Simulation summary

1. WC-type MoN in P-6m2: PET-MAD-S 1.6 (machine-learned potential) unit cell volume (Z = 1) 20.19 Å³
2. FeIr2Rh2 in Cm: DFT-r2SCAN (remark: not the ground state) volume of the unit cell (Z = 2) 137.0 Å³
3. Bi1 In1 O2 Sr2 Te3 in Cm, #8: SevenNet-l3i5 (machine-learned potential) cell volume V 519.3 Å³, number of formula units Z 2, volume per atom 28.85 Å³
4. MgHg2Zn3Se6 in P3m1: PET-OMAD-S+D3(BJ) (machine-learned potential) volume of the unit cell 290.7 Å³, number of atoms in the cell 12, volume per atom 24.22 Å³